[r2SCAN and r2SCAN+rVV10] Zn3TeSe2 (#9) (remark: signs depend on the cell's orientation): Pockels coefficient (r33) = 3.13 pm/V, Pockels coefficient (r21) = 2.19 pm/V, Pockels coefficient (r62) = 2.19 pm/V, Pockels coefficient (r11) = -2.17 pm/V, Pockels coefficient (r42) = -1.56 pm/V, Pockels coefficient (r23) = -1.54 pm/V
[r2SCAN+rVV10 shifted to the HSE06 gap] AgRuH2Cl8 (#2): theoretical onset above band gap = 0.27 eV, onset of direct absorption at 10 per μm = 1.07 eV, direct absorption at 589 nm = 13 per μm, efficiency of an ideal solar cell 0.5 μm thick by direct absorption = 20.9 %
[r2SCAN with HSE06 band edges] calcium-ferrite-type CaCo2O4, O_i, in the growth that favours it most (remark: further charges may be stable): formation energy with Fermi level at valence band top (charge 0) = 3.70 eV
[r2SCAN meta-GGA] Sr6RhGa2 (P-62m): colour CIELAB (L*) = 79, colour CIELAB (a*) = -1, colour CIELAB (b*) = 11, colour CIELAB (C*) = 11
[r2SCAN meta-GGA] Ca2Zn3Ga4Si (#115): mean Bader charge (Ca) = 1.39 e, mean Bader charge (Zn) = -0.30 e, mean Bader charge (Ga) = -0.35 e, mean Bader charge (Si) = -0.48 e
[r2SCAN meta-GGA] ZrNiCd (#63): permittivity at 633 nm (ε1) = -0.16, permittivity at 633 nm (ε2) = 28
[DFT (PBEsol)] Hg2Zn4S2TeSe3 (Cm): volume = 24 Å³ per atom
[r2SCAN+D3(BJ)+SOC] Sr3SSe2 (#71): volume = 29 Å³ per atom
[r2SCAN+SOC] MgSbS2Cl (C2/m): valence spin splitting = 0.00 meV, valence spin splitting coefficient α = 0.00 eV Å, conduction spin splitting = 0.00 meV, conduction spin splitting coefficient α = 0.00 eV Å
[HSE06 hybrid DFT] Mg3TeO6 (#146), Li_Mg, site 3a at 0 0 0.49 (remark: further charges may be stable): transition level above valence band (0/-1) = 1.12 eV, transition level below conduction band (0/-1) = 3.91 eV
[r2SCAN+rVV10 with HSE06 band edges] ZnIn2Se2S2 (#1), N_S, site 1a at 0.35 0.37 0.25, in the growth that favours it most: formation energy with Fermi level in mid gap = 2.93 eV
[HSE06 hybrid DFT] RbAuGeSe3 (C2/m): theoretical band gap = 1.7 eV
[r2SCAN+rVV10] NpPu2Cl8 (#12): cohesive energy = 4.39 eV/atom, density = 6.00 g/cm³
[GW (G0W0@r2SCAN)] K4H3Cl (#65), neutral V_H (site 1 of 2), 48-atom cell (remark: doubtful): theoretical widest gap near the Fermi level = 2.872 eV
[r2SCAN+rVV10 shifted to the HSE06 gap] Fr2NiSe2 (#71): theoretical onset above band gap = 0.54 eV, onset of direct absorption at 10 per μm = 3.28 eV, direct absorption at 589 nm = 0.00 per μm, efficiency of an ideal solar cell 0.5 μm thick by direct absorption = 8.6 %
[r2SCAN meta-GGA] EuCu4Ga (#65): volume = 16 Å³ per atom